Simulation summary

With r2SCAN+rVV10, we obtain for the 193Ir Mössbauer spectrum of InIrSe3 (C2) an average isomer shift relative to Ir metal of -0.91 mm/s.

With r2SCAN+rVV10 shifted to the HSE06 gap, we obtain for GaInZnTe3S (P1, no. 1) a n(589 nm) at 56° from the b axis of 3.15, a refractive index at 589 nm for light polarized at 36° to a of 3.24 and an index of refraction at 589 nm for light polarized 49° from the c-axis of 3.47.

With DFT-HSE06, we obtain for WSnCu6Se4S4 (Imm2, no. 44) (biaxial ε_∥ = +1.6%, (010) plane) a lattice parameter a of 7.985 Å, a unit cell dimension b of 7.799 Å, a c lattice constant of 11.33 Å, a mass density of 5.311 g/cm3, a nearest-neighbor distance averaged over all atoms of 2.348 Å and a shortest W–X distance (X in the first shell) of 2.242 Å.

Calculations on In2TeMoO8 (Cmmm, no. 65) with DFT-PBEsol (remark: doubtful) yield a lowest optical phonon frequency at Γ (imaginary shown as negative) of -370.1 cm-1.

With DFT-r2SCAN, we obtain for Ir2Ca3Si4 (C2/m, no. 12) a color coordinate L* of 71, a CIELAB a* (+ red, − green) of 0.00, a CIE 1976 b* coordinate of 3 and a CIE 1976 a,b chroma of 3.

Calculations on AuRbSiH6 (P1, no. 1) with DFT-r2SCAN yield a computed band-gap energy of 4.33 eV.

With DFT-r2SCAN, we obtain for BeAgTlF4 (P21/m, no. 11) a m_e* (16° from [001]) of 0.63 m_0, an electron effective mass at 16° from the normal to the bc plane of 1.8 m_0 and a m_e* along b of 3.4 m_0.

With DFT-r2SCAN, we obtain for the In2RhLi(111) surface (Fm-3m, no. 225) (a half-occupied layer of Li termination above In) a work function of 3.60 eV.

With PET-OMat-S (machine-learned potential), we obtain for ZnNiAuLa (R3m, no. 160) a volume per atom of 20.6 Å³ per atom.

Calculations on Mo2La2O7 (Pnnm, no. 58) with r2SCAN+U yield a formation energy per atom of -2.85 eV per atom.

With DFT (LDA), we obtain for GaB4P4Sb (Imm2) (remark: doubtful: it includes the strain energy of another functional's geometry) a formation energy per atom of -0.11 eV per atom.

With r2SCAN+rVV10, we obtain for PrLa2K3S6 (C2/m, no. 12) a m_e* along b of 0.58 m_0, a m_e* at 11° from the ab-plane normal of 0.65 m_0 and an effective electron mass at 11° to the a direction of 0.74 m_0.